Computed values

At the r2SCAN level, monoclinic HfZrTiNi4AsP3 [#6] shows a unit cell volume (Z = 1) of 157.4 Å³. At the r2SCAN level, tetragonal KU2O6 [#129] shows a unit cell volume (Z = 2) of 302.6 Å³.